- monoclinic copper gold oxide (Cu4Au2O7) in C2: DFT (r2SCAN) max. atomic moment 0.58 Bohr magnetons
- Rb2CoFeO4 in Pc: r2SCAN+U max. atomic moment 3.64 Bohr magnetons, magnetisation μ0M 0.09 T, lowest energy among non-FM spin configurations, referenced to FM -333 meV per magnetic atom
- tetragonal manganese zirconium nitride (MnZrN) in P4/nmm: r2SCAN+rVV10 max. atomic moment 3.01 Bohr magnetons, magnetisation μ0M 0.00 T, abs(P(EF)) 0.0 %, lowest energy among non-FM spin configurations, referenced to FM -38.1 meV per magnetic atom
- trigonal lanthanum iodide (LaI2) in P-3m1: r2SCAN+rVV10 max. atomic moment 0.04 Bohr magnetons, magnetisation μ0M 0.01 T, abs(P(EF)) 7 %, lowest energy among non-FM spin configurations, referenced to FM 0.0 meV per magnetic atom
- monoclinic sodium manganese selenide (NaMnSe2) in Pm: r2SCAN+rVV10 max. atomic moment 4.07 Bohr magnetons, magnetisation μ0M 0.00 T
- tetragonal SrMnSbF in P4/nmm: DFT (r2SCAN) max. atomic moment 4.12 Bohr magnetons, magnetisation μ0M 0.00 T, lowest energy among non-FM spin configurations, referenced to FM -347 meV per magnetic atom
- CaNiMn2O5 in P21/m: DFT (r2SCAN) max. atomic moment 3.15 Bohr magnetons, magnetisation μ0M 0.00 T, lowest energy among non-FM spin configurations, referenced to FM -39 meV per magnetic atom
- Rb2NiP2 in I4/m: DFT (r2SCAN) (remark: the magnetic order is undecided) max. atomic moment 0.25 Bohr magnetons, magnetisation μ0M 0.00 T, lowest energy among non-FM spin configurations, referenced to FM -1 meV per magnetic atom